Simulation summary

tetragonal ordered Na₀.₅Li₀.₅Cl (space group P4/mmm, tetragonal) by DFT-PBE → energy of mixing from LiCl and NaCl in the Fm-3m structure 38.01 meV/atom